Computed values

crystal	symmetry	case	method	remark	result	experiment
ordered Ga0.5Al0.5Bi	I-42d	-	PBEsol	metallic, and in good metals electrons carry most of the heat; the lattice part leaves out scattering by electrons, so may be too high	lowest zone-center optical phonon frequency (negative if imaginary) 32.87 cm^-1; average lattice thermal conductivity at room temperature 13.71 W/mK; lattice contribution to the thermal conductivity normal to the c axis at room temperature 13.91 W/mK; isotropic average of the lattice thermal conductivity tensor at room temperature in the absence of isotopic disorder 13.75 W/mK	-
Mg4Se3Te	R3m	-	PBEsol	-	lowest zone-center optical phonon frequency (negative if imaginary) 31.69 cm^-1; one-third of the trace of the high-frequency dielectric tensor 5.045; directionally averaged long-wavelength refractive index 2.246	-
ordered Cd0.5Mg0.5S	Pmn2_1	uniaxial [001] strain of +2.4%	r²SCAN+D3(BJ)-ATM	-	lowest zone-center optical phonon frequency (negative if imaginary) 47.56 cm^-1; one-third of the trace of the high-frequency dielectric tensor 4.521; directionally averaged long-wavelength refractive index 2.126	-
Hf3PtSe8	P-3m1	-	r²SCAN+D3(BJ)	-	lowest zone-center optical phonon frequency (negative if imaginary) 15.25 cm^-1	-
LuLi5F8	I-4m2	-	r2SCAN	-	lowest zone-center optical phonon frequency (negative if imaginary) 71.80 cm^-1	-
LiZrSe2	P-3m1	uniaxial [0001] strain of -0.75%	r2SCAN	-	lowest zone-center optical phonon frequency (negative if imaginary) 144.8 cm^-1	-
laitakarite (Bi4Se3)	-	-	rVV10	-	lowest zone-center optical phonon frequency (negative if imaginary) 25.30 cm^-1	-
vanadium(IV) sulfide	R3m	-	r²SCAN+D3(BJ)	-	lowest zone-center optical phonon frequency (negative if imaginary) 216.8 cm^-1	-
FeNi2ZnN	P4/mmm	-	SevenNet-l3i5 (machine-learned potential)	-	lowest zone-center optical phonon frequency (negative if imaginary) 68.75 cm^-1	-
AuAsSe	Cm	-	rVV10	-	lowest zone-center optical phonon frequency (negative if imaginary) 60.02 cm^-1	-
tellurium	P3_121	applied [0001]–[1-100] shear of +1.5%	r2SCAN	-	lowest zone-center optical phonon frequency (negative if imaginary) 81.21 cm^-1	-
HfO2	C2/m	-	AM05	-	lowest zone-center optical phonon frequency (negative if imaginary) 122.7 cm^-1	-
RbBe2F5	C2	applied [001]–[010] shear of +4.5%	PBEsol	-	lowest zone-center optical phonon frequency (negative if imaginary) 42.84 cm^-1; one-third of the trace of the high-frequency dielectric tensor 1.883; directionally averaged long-wavelength refractive index 1.372	unstrained RbBe2F5 (phase not stated): refractive index 1.332 (mean index)
Heusler TaCo2Ga	-	-3.6% (001) biaxial strain, out-of-plane dimension fixed	HSE06	-	lowest zone-center optical phonon frequency (negative if imaginary) 195.5 cm^-1	-
Dy2ScInO	P4/mmm	-	SevenNet-l3i5 (machine-learned potential)	-	lowest zone-center optical phonon frequency (negative if imaginary) 43.90 cm^-1	-
Cd3S2Se	Immm	pressure: 1 GPa	HSE06	-	lowest zone-center optical phonon frequency (negative if imaginary) 60.10 cm^-1	-